With DFT (PBE), we obtain for BeMn (Pm-3m, #221) a magnetic moment per atom of 1.2 Bohr magnetons per atom.
With r2SCAN meta-GGA, we obtain for IrRuFe (Amm2, #38) a magnetic moment per atom of 0.0 Bohr magnetons per atom.
Calculations on HoH (P42/mmc) with r2SCAN meta-GGA (remark: 4f moments left out) yield a magnetic moment per atom of 0.0 Bohr magnetons per atom.
With r2SCAN meta-GGA, we obtain for Be2ScC2 (P-3m1, #164) a magnetic moment per atom of 0.0 Bohr magnetons per atom.
With DFT (PBEsol), we obtain for PdNb8 (Fmmm, #69) a magnetic moment per atom of 0.0 Bohr magnetons per atom.
Calculations on Ge2S3 (Cmcm, #63) with r2SCAN+rVV10 yield a magnetic moment per atom of 0.0 Bohr magnetons per atom.
With r2SCAN meta-GGA, we obtain for Co5Mn2Sb (I4_1/amd, #141) a magnetic moment per atom of 2.0 Bohr magnetons per atom.
Calculations on SnRh (P-62m, #189) with r2SCAN meta-GGA yield a magnetic moment per atom of 0.0 Bohr magnetons per atom.
Calculations on Zn2LuKGe2 (P-3m1, #164) with r2SCAN meta-GGA yield a magnetic moment per atom of 0.0 Bohr magnetons per atom.
Calculations on the (100) face of Fe2Ru (Fmmm, #69) (thickness t = 7.2 Å) with DFT (PBEsol) yield a magnetic moment per atom of 1.9 Bohr magnetons per atom.
Calculations on Co4Sb2O7 (R3m, #160) with r2SCAN+U yield a magnetic moment per atom of 0.0 Bohr magnetons per atom.
With r2SCAN meta-GGA, we obtain for AgScS2 (Cmmm) a magnetic moment per atom of 0.0 Bohr magnetons per atom.